DFT results

- defect chalcopyrite HgAl2Se4 (I-4): PET-OMAD-S (machine-learned potential) volume of the conventional unit cell 354.1 Å³, number of atoms in the cell 14, volume per atom 25.29 Å³
- A15 Mo3Ga (Pm-3n): PET-OMat-S (machine-learned potential) unit-cell volume 121.9 Å³, number of atoms in the cell 8, volume per atom 15.24 Å³
- Fr2Rb6Te3Se (No. 42): r2SCAN cell volume V 2531 Å³, number of atoms in the cell 48, volume per atom 52.73 Å³
- SiSn (Cm): PBEsol volume of the conventional unit cell (12 atoms) 319.0 Å³
- Ca3Pd4Si4 (No. 71): r2SCAN unit cell volume 424.6 Å³, number of atoms in the cell 22
- Ge3Pb2C3 (No. 42): PBEsol volume of the unit cell 555.1 Å³, number of atoms in the cell 32
- NaBaAgGeSe4 (I-4): HISS volume of the conventional unit cell 443.0 Å³, number of atoms in the cell 16
- ZrVMo (No. 156): r2SCAN cell volume V (3 atoms) 51.00 Å³